DFT results

With r²SCAN, we obtain for Ba3PdAg (Cmcm) a Ba 5p orbital occupancy per atom of 6.0, an occupied Ba 5p band center relative to the Fermi level of -14.40 eV, a Pd 4d orbital occupancy per atom of 9.7, an occupied Pd 4d band center relative to the Fermi level of -3.01 eV, an Ag 4d orbital occupancy per atom of 9.9 and an occupied Ag 4d band center relative to the Fermi level of -4.86 eV. With r²SCAN+rVV10, we obtain for C12H18F4O6 (#18) a C 2p orbital occupancy per atom of 2.6, a centre of gravity of the occupied C 2p states with respect to the top of the valence band of -4.34 eV, a H 1s orbital occupancy per atom of 0.7, a centre of gravity of the occupied H 1s states with respect to the top of the valence band of -4.14 eV, an O 2p orbital occupancy per atom of 4.6 and a centre of gravity of the occupied O 2p states with respect to the top of the valence band of -3.09 eV. With r²SCAN, we obtain for EuRh3B (#221) a B 2p orbital occupancy per atom of 2.4 and an occupied B 2p band center relative to the Fermi level of -4.05 eV. With r²SCAN, we obtain for HfZr5Ga3 (#193) a Hf 5d orbital occupancy per atom of 3.0, an occupied Hf 5d band center relative to the Fermi level of -1.46 eV, a Zr 4d orbital occupancy per atom of 3.1, an occupied Zr 4d band center relative to the Fermi level of -1.47 eV, a Ga 4s orbital occupancy per atom of 1.1 and an occupied Ga 4s band center relative to the Fermi level of -6.61 eV. Calculations on Y2CTe (R3m) with r²SCAN yield an Y 4d orbital occupancy per atom of 1.9, a C 2p orbital occupancy per atom of 3.4, an occupied C 2p band center relative to the Fermi level of -1.52 eV, a Te 5s orbital occupancy per atom of 1.6, an occupied Te 5s band center relative to the Fermi level of -11.28 eV and a Te 5p orbital occupancy per atom of 4.6. Calculations on Ba2RhCu (R3m) with r²SCAN+rVV10 yield a Ba 5p orbital occupancy per atom of 6.0, an occupied Ba 5p band center relative to the Fermi level of -13.87 eV, a Rh 4d orbital occupancy per atom of 8.9, an occupied Rh 4d band center relative to the Fermi level of -1.76 eV, a Cu 3d orbital occupancy per atom of 9.8 and an occupied Cu 3d band center relative to the Fermi level of -2.82 eV. With r²SCAN+rVV10, we obtain for C13H15NO6 (#4) a N 2p orbital occupancy per atom of 1.9 and a centre of gravity of the occupied N 2p states with respect to the top of the valence band of -7.88 eV. With r²SCAN, we obtain for Y12Ni6Sb (#204) an Y 4d orbital occupancy per atom of 2.1, an occupied Y 4d band center relative to the Fermi level of -1.61 eV, a Ni 3d orbital occupancy per atom of 8.9, an occupied Ni 3d band center relative to the Fermi level of -2.04 eV, a Sb 5s orbital occupancy per atom of 1.6 and an occupied Sb 5s band center relative to the Fermi level of -9.82 eV. Calculations on TiRhIr6 (#225) with r²SCAN yield a Ti 3d orbital occupancy per atom of 2.8, an occupied Ti 3d band center relative to the Fermi level of -3.02 eV, a Rh 4d orbital occupancy per atom of 8.1, an occupied Rh 4d band center relative to the Fermi level of -3.70 eV, an Ir 5d orbital occupancy per atom of 7.9 and an occupied Ir 5d band center relative to the Fermi level of -3.68 eV. Calculations on TlYSeS (#186) with r²SCAN+rVV10 yield a S 3p orbital occupancy per atom of 4.7 and a centre of gravity of the occupied S 3p states with respect to the top of the valence band of -2.71 eV. With r²SCAN, we obtain for PdPt8B5 (#12) a Pd 4d orbital occupancy per atom of 9.3, an occupied Pd 4d band center relative to the Fermi level of -2.50 eV, a Pt 5d orbital occupancy per atom of 8.8, an occupied Pt 5d band center relative to the Fermi level of -3.99 eV, a B 2p orbital occupancy per atom of 2.5 and an occupied B 2p band center relative to the Fermi level of -5.27 eV. Calculations on MgZn4Ga (F-43m) with r²SCAN yield a Zn 3d orbital occupancy per atom of 10, an occupied Zn 3d band center relative to the Fermi level of -8.09 eV, a Ga 4s orbital occupancy per atom of 1.8, an occupied Ga 4s band center relative to the Fermi level of -6.01 eV, a Ga 4p orbital occupancy per atom of 3.2 and an occupied Ga 4p band center relative to the Fermi level of -3.75 eV. With r²SCAN+U, we obtain for Cs2SrPu3O12 (#2) a Cs 5p orbital occupancy per atom of 5.9, a centre of gravity of the occupied Cs 5p states with respect to the top of the valence band of -6.44 eV, a Pu 6d orbital occupancy per atom of 1.6, a centre of gravity of the occupied Pu 6d states with respect to the top of the valence band of -3.52 eV, a Pu 5f orbital occupancy per atom of 4.8 and a centre of gravity of the occupied Pu 5f states with respect to the top of the valence band of -2.01 eV. With r²SCAN, we obtain for Ca3Ag2Au4 (#12) an Ag 4d orbital occupancy per atom of 9.9, an occupied Ag 4d band center relative to the Fermi level of -4.88 eV, an Au 5d orbital occupancy per atom of 9.8 and an occupied Au 5d band center relative to the Fermi level of -4.56 eV. Calculations on Fe5Si3 (#65) with r²SCAN yield a Fe 3d orbital occupancy per atom of 7.1, an occupied Fe 3d band center relative to the Fermi level of -2.44 eV, a Si 3p orbital occupancy per atom of 2.9 and an occupied Si 3p band center relative to the Fermi level of -5.35 eV. With r²SCAN, we obtain for La3Cu3Ga (#63) a La 5d orbital occupancy per atom of 2.3, an occupied La 5d band center relative to the Fermi level of -1.81 eV, a La 4f orbital occupancy per atom of 0.2, an occupied La 4f band center relative to the Fermi level of -1.48 eV, a Cu 3d orbital occupancy per atom of 9.7 and an occupied Cu 3d band center relative to the Fermi level of -3.27 eV. With r²SCAN, we obtain for AgZr(BO3)2 (#15) an O 2p orbital occupancy per atom of 4.9 and a centre of gravity of the occupied O 2p states with respect to the top of the valence band of -3.49 eV. Calculations on Mg7Cu2Ga2 (#12) with r²SCAN yield a Cu 3d orbital occupancy per atom of 9.8, an occupied Cu 3d band center relative to the Fermi level of -3.27 eV, a Ga 4s orbital occupancy per atom of 1.6, an occupied Ga 4s band center relative to the Fermi level of -6.55 eV, a Ga 4p orbital occupancy per atom of 3.6 and an occupied Ga 4p band center relative to the Fermi level of -2.88 eV. Calculations on Sr2Zn3Ga4Sn (P-4m2) with r²SCAN yield a Zn 3d orbital occupancy per atom of 10, an occupied Zn 3d band center relative to the Fermi level of -7.60 eV, a Ga 4s orbital occupancy per atom of 1.4, an occupied Ga 4s band center relative to the Fermi level of -6.26 eV, a Ga 4p orbital occupancy per atom of 2.9 and an occupied Ga 4p band center relative to the Fermi level of -2.74 eV. With r²SCAN, we obtain for Ba2MgAu4Sn3 (#115) a Ba 5p orbital occupancy per atom of 6.0, an occupied Ba 5p band center relative to the Fermi level of -13.73 eV, an Au 5d orbital occupancy per atom of 9.7, an occupied Au 5d band center relative to the Fermi level of -4.85 eV, a Sn 5s orbital occupancy per atom of 1.7 and an occupied Sn 5s band center relative to the Fermi level of -7.38 eV. With r²SCAN, we obtain for Ra3Ca2Si2N6 (#15) a Si 3p orbital occupancy per atom of 1.2, a centre of gravity of the occupied Si 3p states with respect to the top of the valence band of -3.52 eV, a N 2p orbital occupancy per atom of 4.7 and a centre of gravity of the occupied N 2p states with respect to the top of the valence band of -1.87 eV. With r²SCAN+rVV10, we obtain for FeC6O2N6H8 (#12) a N 2p orbital occupancy per atom of 3.5, a centre of gravity of the occupied N 2p states with respect to the top of the valence band of -5.56 eV, a H 1s orbital occupancy per atom of 0.5 and a centre of gravity of the occupied H 1s states with respect to the top of the valence band of -6.75 eV. With r²SCAN+rVV10, we obtain for Ba8Cu3In4N5 (#71) a Ba 5p orbital occupancy per atom of 5.9, an occupied Ba 5p band center relative to the Fermi level of -13.50 eV, a Cu 3d orbital occupancy per atom of 9.5, an occupied Cu 3d band center relative to the Fermi level of -3.32 eV, an In 5s orbital occupancy per atom of 1.4 and an occupied In 5s band center relative to the Fermi level of -4.94 eV. With r²SCAN, we obtain for CaNiPtSi2 (I-4m2) a Ni 3d orbital occupancy per atom of 8.9, an occupied Ni 3d band center relative to the Fermi level of -2.17 eV, a Pt 5d orbital occupancy per atom of 9.0, an occupied Pt 5d band center relative to the Fermi level of -4.62 eV, a Si 3p orbital occupancy per atom of 3.2 and an occupied Si 3p band center relative to the Fermi level of -3.87 eV.